Simulation summary

compound & space group & system & theory & result \\
\hline
InTa$_{0.9}$Nb$_{0.1}$O$_4$ & No. 13 & random alloy & DFT-r2SCAN & ⟨d$_{NN}$(Ta–O)⟩ 2.00 Å; ⟨d$_{NN}$(Nb–O)⟩ 2.01 Å \\
Zn$_{0.375}$Mg$_{0.625}$GeP$_2$ & No. 122 & random alloy & DFT-r2SCAN & ⟨d$_{NN}$(Zn–P)⟩ 2.40 Å; ⟨d$_{NN}$(Mg–P)⟩ 2.51 Å \\
La$_{0.125}$Y$_{0.875}$VO$_3$ & No. 62 & random alloy & r²SCAN+U & ⟨d$_{NN}$(La–O)⟩ 2.53 Å; ⟨d$_{NN}$(Y–O)⟩ 2.43 Å \\
ZnSnSb$_{0.208}$As$_{1.792}$ & No. 122 & random alloy & r²SCAN+rVV10 & ⟨d$_{NN}$(Zn–Sb)⟩ 2.60 Å; ⟨d$_{NN}$(Zn–As)⟩ 2.46 Å; ⟨d$_{NN}$(Sn–Sb)⟩ 2.77 Å; ⟨d$_{NN}$(Sn–As)⟩ 2.62 Å \\
Ta$_{0.5}$V$_{0.5}$ & No. 229 & random alloy & DFT-r2SCAN & mean nearest-neighbour Ta–Ta distance 2.81 Å; ⟨d$_{NN}$(Ta–V)⟩ 2.74 Å; mean nearest-neighbour V–V distance 2.67 Å \\
Ag$_{1.8}$Cu$_{0.2}$ZnSnS$_4$ & No. 121 & random alloy & DFT-r2SCAN & ⟨d$_{NN}$(Ag–S)⟩ 2.54 Å; ⟨d$_{NN}$(Cu–S)⟩ 2.33 Å \\
Sn$_{0.242}$Ti$_{0.758}$Se$_2$ & No. 164 & random alloy & r²SCAN+rVV10 & ⟨d$_{NN}$(Sn–Se)⟩ 2.69 Å; ⟨d$_{NN}$(Ti–Se)⟩ 2.57 Å \\
Y1.25Sc0.75O3 & Ia-3 & random alloy & DFT-r2SCAN & ⟨d$_{NN}$(Y–O)⟩ 2.27 Å; ⟨d$_{NN}$(Sc–O)⟩ 2.16 Å \\